Calculated properties

formula  symmetry  method  result
Ge1 Sb1 Sc1 Se4  Cm, #8  rev-vdW-DF2  unit cell volume (Z = 2) 347.8 Å³
Ag2 Al6 Nb4 Si3 Zn1  Pmm2, #25  PET-OMat-S (machine-learned potential)  unit cell volume 255.4 Å³; number of formula units Z 1
Ca1 O2 Zn1  Pnma, #62  r2SCAN  unit cell volume (16 atoms) 190.1 Å³; volume per atom 11.88 Å³
C15 HfCo$_{2}$  -  r2SCAN  unit cell volume (24 atoms) 327.1 Å³; volume per atom 13.63 Å³
Mg2In2S3Te2  P-3m1  BEEF-vdW  unit cell volume 252.0 Å³; number of formula units Z 1; volume per atom 28.00 Å³
Al1 Ni2 Pt2 Si7  Fmm2, #42  PBEsol  unit cell volume 696.5 Å³; number of formula units Z 4
S1 Se7 Sn4  R3m, #160  MACE-MPA-0 (machine-learned potential)  unit cell volume (hexagonal axes) 988.0 Å³; number of formula units Z 3; volume per atom 27.44 Å³
Ca2 Se3 Sr1  P$\bar{3}$m1, #164  PBEsol  unit cell volume 160.2 Å³; number of atoms in the cell 6; volume per atom 26.71 Å³
Co1 Mo1  Pmma, #51  r2SCAN  unit cell volume 50.67 Å³; number of formula units Z 2
CmNiOs  Imma, #74  r2SCAN  unit cell volume 202.9 Å³; number of atoms in the cell 12
Bi1 Se1  Fm$\bar{3}$m, #225  PET-OMat-S (machine-learned potential)  unit cell volume (8 atoms) 232.0 Å³; volume per atom 29.00 Å³
In1 Rb1 Te2  I4/mcm, #140  HSE06+D3  unit cell volume (Z = 4) 539.4 Å³
P4 V1  C2/c, #15  r2SCAN  unit cell volume (20 atoms) 331.4 Å³; volume per atom 16.57 Å³
Al1 Cu5  P$\bar{6}$2m, #189  r2SCAN  unit cell volume (Z = 1) 71.04 Å³; volume per atom 11.84 Å³
Mo2 Ta1  Fd$\bar{3}$m, #227  PBEsol  unit cell volume (24 atoms) 399.1 Å³
Ga2 N3 P3 Sb4  P3m1, #156  PET-MAD-S 1.6 (machine-learned potential)  unit cell volume 247.4 Å³; number of atoms in the cell 12
Hf1 Sn1 Zr1  I4mm, #107  r2SCAN+SOC  unit cell volume (6 atoms) 132.4 Å³
Ba2CaSnSe3S  Pm  PET-MAD-S 1.6 (machine-learned potential)  unit cell volume 245.6 Å³; number of formula units Z 1
Br6 Na2 Th1  P$\bar{3}$1m, #162  r2SCAN+D3(BJ)  unit cell volume (9 atoms) 296.8 Å³
CsCdFeF6  Imma  PBE+U  unit cell volume 657.4 Å³; number of formula units Z 4; volume per atom 18.26 Å³
Hf3 O8 Sn1  P2, #3  r2SCAN  unit cell volume 145.9 Å³; number of formula units Z 1; volume per atom 12.16 Å³
In4 Lu1  Cmmm, #65  r2SCAN  unit cell volume (Z = 4) 484.2 Å³
Li9 Pd3 Sr1  C2/m, #12  r2SCAN+rVV10  unit cell volume 461.0 Å³; number of atoms in the cell 26
rocksalt CsF  -  BLYP  unit cell volume 240.2 Å³; number of atoms in the cell 8; volume per atom 30.02 Å³